Calculated properties

| compound | space group | functional | result |
|---|---|---|---|
| CsPt5PbTe2 | Cmmm | r2SCAN | modulus of rigidity 14 GPa; elastic modulus (E) 39 GPa |
| La2O | P4/mmm | r2SCAN | Tc with μ* = 0.10 13 K; Tc with μ* = 0.16 10 K |